First-principles data

BaMg2Si2 (space group P4/nmm)
functional: r²SCAN
nearest neighbours (Si–Si): 2.44 Å
nearest neighbours (Mg–Si): 2.71 Å
nearest neighbours (Ba–Si): 3.48 Å
nearest neighbours (Ba–Mg): 3.52 Å

La<sub>5</sub>YIn<sub>6</sub> (space group Immm, orthorhombic)
functional: r²SCAN
nearest neighbours (Y–In): 3.26 Å
nearest neighbours (La–In): 3.35 Å

Ti<sub>4</sub>CN<sub>3</sub> (space group R-3m, rhombohedral)
functional: r²SCAN
nearest neighbours (Ti–C): 2.12 Å
nearest neighbours (Ti–N): 2.12 Å

PdIn2 (space group Fddd)
functional: r²SCAN
nearest neighbours (Pd–In): 2.74 Å

ZrAuInGa (space group Pmmm, orthorhombic)
functional: r²SCAN
nearest neighbours (Au–In): 2.92 Å
nearest neighbours (Zr–Ga): 2.92 Å

Na<sub>3</sub>Tb<sub>2</sub>TmS<sub>6</sub> (space group C2/m, monoclinic)
functional: r²SCAN
nearest neighbours (Tm–S): 2.71 Å
nearest neighbours (Tb–S): 2.75 Å
nearest neighbours (Na–S): 2.90 Å

Hf<sub>6</sub>MnAs<sub>2</sub> (space group P-62m, hexagonal)
functional: r²SCAN
nearest neighbours (Hf–Mn): 2.58 Å
nearest neighbours (Hf–As): 2.83 Å

La<sub>2</sub>Pd<sub>2</sub>Ge (space group C2/c, monoclinic)
functional: r²SCAN
nearest neighbours (Pd–Ge): 2.74 Å
nearest neighbours (La–Pd): 2.97 Å

HgMnIO<sub>6</sub> (space group C2, monoclinic)
functional: r²SCAN
nearest neighbours (I–O): 1.86 Å
nearest neighbours (Mn–O): 1.92 Å
nearest neighbours (Hg–O): 2.34 Å

Nb<sub>2</sub>Ru<sub>3</sub>Zn<sub>2</sub> (space group C2/m, monoclinic)
functional: r²SCAN
nearest neighbours (Zn–Zn): 2.53 Å
nearest neighbours (Ru–Zn): 2.58 Å
nearest neighbours (Nb–Ru): 2.61 Å

NiTiVS<sub>4</sub> (space group Imma, orthorhombic)
functional: r²SCAN
nearest neighbours (Ni–S): 2.19 Å
nearest neighbours (V–S): 2.41 Å
nearest neighbours (Ti–S): 2.44 Å

G-phase Zr<sub>6</sub>Co<sub>16</sub>Ge<sub>7</sub>
functional: r²SCAN
nearest neighbours (Co–Ge): 2.37 Å
nearest neighbours (Zr–Co): 2.79 Å

Nb<sub>14</sub>PdPt (space group Cmmm, orthorhombic)
functional: r²SCAN
nearest neighbours (Nb–Nb): 2.77 Å
nearest neighbours (Nb–Pd): 2.79 Å
nearest neighbours (Nb–Pt): 2.79 Å

Y<sub>4</sub>Ir<sub>2</sub>Pd (space group R-3m, rhombohedral)
functional: r²SCAN
nearest neighbours (Y–Ir): 2.92 Å
nearest neighbours (Y–Pd): 2.98 Å

Sr<sub>4</sub>Hf<sub>3</sub>IrO<sub>12</sub> (space group P-1, triclinic)
functional: r²SCAN
nearest neighbours (Ir–O): 1.99 Å
nearest neighbours (Hf–O): 2.05 Å
nearest neighbours (Sr–O): 2.52 Å

SrLaAu<sub>2</sub> (space group P4/mmm, tetragonal)
functional: r²SCAN
nearest neighbours (La–Au): 3.19 Å
nearest neighbours (Sr–Au): 3.41 Å

Zn<sub>2</sub>Ti<sub>3</sub>O<sub>8</sub> (space group R-3m, rhombohedral)
functional: r²SCAN
nearest neighbours (Ti–O): 1.93 Å
nearest neighbours (Zn–O): 1.94 Å

Hf3ZrNi2 (space group Fmm2)
functional: r²SCAN
nearest neighbours (Ni–Ni): 2.61 Å
nearest neighbours (Hf–Ni): 2.69 Å
nearest neighbours (Zr–Ni): 2.77 Å

Mg<sub>3</sub>Rh<sub>4</sub>Bi (space group R-3m, rhombohedral)
functional: r²SCAN
nearest neighbours (Mg–Rh): 2.63 Å
nearest neighbours (Rh–Bi): 2.71 Å

Na<sub>4</sub>SiO<sub>4</sub> (sodium orthosilicate) (space group P-1, triclinic)
functional: r²SCAN
nearest neighbours (Si–O): 1.64 Å
nearest neighbours (Na–O): 2.26 Å

C<sub>15</sub>H<sub>12</sub>AgF<sub>3</sub>N<sub>4</sub>O<sub>3</sub>S (space group P-1, triclinic)
functional: r²SCAN+rVV10
nearest neighbours (Ag–N): 2.15 Å

AgHg<sub>2</sub>InBr<sub>4</sub> (space group P1, triclinic)
functional: r²SCAN+rVV10
nearest neighbours (In–Br): 2.49 Å
nearest neighbours (Ag–Hg): 2.75 Å

YbAgMo2O8 (space group I-4)
functional: r²SCAN
nearest neighbours (Mo–O): 1.78 Å
nearest neighbours (Yb–O): 2.36 Å
nearest neighbours (Ag–O): 2.47 Å

Ra3MnO5 (space group I4/mcm)
functional: r²SCAN+U
nearest neighbours (Mn–O): 1.78 Å
nearest neighbours (Ra–O): 2.74 Å